DFT results

VOCl (vanadium(III) oxychloride) in Pmmn was studied in vdW-DF2, where its unit-cell volume (6 atoms) equals 105.1 Å³.
Within LDA, rock-salt ScN in Fm-3m is found to have a unit-cell volume of 86.46 Å³ and a number of atoms in the cell of 8.
Within r²SCAN+rVV10, KBiO2 in R-3m is found to have a unit-cell volume (hexagonal axes, Z = 3) of 205.9 Å³.
Within PBE, TiTaC2 in P63mc is found to have a unit-cell volume (Z = 2) of 99.42 Å³ and a volume per atom of 12.43 Å³.
Within MACE-MPA-0 (machine-learned potential), YNiO3 (yttrium nickelate) in R-3c is found to have a unit-cell volume (hexagonal axes, 30 atoms) of 329.1 Å³.
Within r²SCAN+U, perovskite sodium manganese trifluoride is found to have a unit-cell volume of 252.4 Å³ and a number of atoms in the cell of 20.
Ga2Al2N3As in Cmm2 was studied in Hartree-Fock, where its unit-cell volume equals 216.6 Å³, its number of atoms in the cell equals 16 and its volume per atom equals 13.54 Å³.
Th2AuGe3 in Imm2 was studied in r²SCAN+rVV10, where its unit-cell volume (Z = 2) equals 270.8 Å³.
Within r²SCAN+rVV10, NaMgBi2 in I4/mmm is found to have a unit-cell volume of 480.0 Å³, a number of atoms in the cell of 16 and a volume per atom of 30.00 Å³.
Y6LaSbO12 in R-3 was studied in PBEsol, where its unit-cell volume (hexagonal axes, Z = 3) equals 914.4 Å³.
Within HSE06, Ag2B in Pnnm (remark: doubtful: it relaxed to a cell whose proportions differ from the given one's by over 8%) is found to have a unit-cell volume of 93.97 Å³, a number of formula units Z of 2 and a volume per atom of 15.66 Å³.
Within LDA, TiRhAg2 in I4/mmm is found to have a unit-cell volume of 118.8 Å³, a number of atoms in the cell of 8 and a volume per atom of 14.85 Å³.
ScInAl2N4 in Ama2 was studied in PBE, where its unit-cell volume equals 410.4 Å³ and its number of formula units Z equals 4.
CsScS2 in P63/mmc was studied in PBEsol, where its unit-cell volume (Z = 2) equals 198.4 Å³.
Within AM05, diamond cubic silicon is found to have a unit-cell volume (8 atoms) of 160.7 Å³.
Mn3Co3B4O12 in R3 was studied in PBE+U, where its unit-cell volume (hexagonal axes) equals 761.6 Å³ and its number of formula units Z equals 3.